DFT results

Compound  Space group  System  Theory  Remark  E_vac − E_F [eV]
Ge₂Pd₂Y(103) surface  I4/mmm, no. 139  terminated by Pd over Ge  r²SCAN  -  4.2
Cu₂GaPd₅(201) surface  Pbam, no. 55  -  r²SCAN  -  4.9
AlY₅Zn₄(001) surface  P4/mmm, no. 123  terminated by Y over Zn, Y, Zn, Y, Zn, Y and Al  r²SCAN  -  3.1
Au₆Ca₂Sb(101̄0) surface  P3̄m1, no. 164  thickness t = 5.5 Å  HISS  -  3.9
La₂O₁₀Ti₃V(001) surface  I4̄m2, no. 119  terminated by O over La, O, O, Ti, O and V  r²SCAN  -  1.4
Ag₃AuF₁₂(001) surface  P1̄, no. 2  terminated by F over F and F  r²SCAN  -  8.6
AlPtY₂(110) surface  P4/mmm, no. 123  thickness t = 12.5 Å  GGA-PBEsol  -  3.6
AgLa₂Mg₄Pt(001) surface  Amm2, no. 38  terminated by La over 2 Mg and Pt  r²SCAN  -  2.6
MgSr₂Zn(110) surface  P4/mmm, no. 123  thickness t = 8.2 Å  rMS-RPBEl  -  2.5
CLaSc(013) surface  Pmmn, no. 59  terminated by La over Sc and C  r²SCAN+rVV10  -  3.0
GaIr₂Y₂(103) surface  Immm, no. 71  -  r²SCAN  -  3.4
Ni₇PdSi₈(001) surface  P1̄, no. 2  terminated by Ni₃PdSi₄ over Ni₄Si₄  r²SCAN  -  4.8
TbAl2  Fd-3m  (110) surface, ending in half a plane of Al over TbAl  r²SCAN  -  3.9
BCNiY(001) surface  P4/nmm, no. 129  terminated by YC over B  r²SCAN  -  2.9
CaNSnSr(150) surface  Cmcm, no. 63  terminated by Sn over SrCa  r²SCAN  -  2.9
DyPPt(101̄0) surface  P6̄m2, no. 187  terminated by Dy over Pt  r²SCAN  -  3.1
Pd₅ScSn(101) surface  P4/mmm, no. 123  -  r²SCAN  -  4.4
LaRu2RhB2  Cmmm  (001) surface, ending in half a plane of LaB2 over Ru2Rh  r²SCAN  -  3.0
AgBaSn(100) surface  P4/nmm, no. 129  thickness t = 7.3 Å  GGA-PBEsol  -  2.9
Pd₂Sn₃(0001) surface  P6₃/mmc, no. 194  thickness t = 13.0 Å  r²SCAN  -  4.0
Ti3MoIr2  P-3m1  (02-21) surface  r²SCAN  -  3.9
EuNiSi₂(001) surface  Cmcm, no. 63  thickness t = 8.0 Å  r²SCAN  not the ground state  3.9
Ga₃NbZr₄(110) surface  I4/mcm, no. 140  terminated by 2 Zr over Ga  r²SCAN  -  3.5
AgP₂S₆V  -  antimony dopant on a phosphorus site in a sheet, 1 of 4 replaced  GGA-PBEsol  not the ground state; doubtful  5.5
Al₃NiRh₄(100) surface  P4/mmm, no. 123  terminated by Rh₂Al₂ over NiRh₂Al  r²SCAN  -  4.8
Co₃Rh₂Ru₂(112̄0) surface  R3m, no. 160  thickness t = 6.5 Å  vdW-DF2  -  4.8
Cu₂PSe₄(101) surface  I4̄2m, no. 121  thickness t = 14.5 Å  HISS  -  6.1
La₅O₁₂Pt₂(100) surface  C2/m, no. 12  terminated by 2 La over 2 O  r²SCAN  -  3.0
Au₄Ni(110) surface  I4/m, no. 87  thickness t = 13.4 Å  GGA-PBEsol  -  5.2
RhW(001) surface  Pmma, no. 51  -  r²SCAN  -  4.9
Ca5Ag3  I4/mcm  (110) surface, ending in 2 Ca over Ca2Ag2  r²SCAN  -  2.8
BaIn2BiSb  R-3m  (01-15) surface  r²SCAN+rVV10  -  3.4